Computed values

At the Eliashberg theory (on r2SCAN's linear response, with PBEsol's spin-orbit correction) level, SnZn3Sb4 (I-42m, tetragonal) (spin-orbit: if heavy) shows a coherence length without defects in r2SCAN, with any correction for spin-orbit coupling of 1941 nm and a product of λ and the phonons' mean square energy in r2SCAN, with any correction for spin-orbit coupling of 79 meV².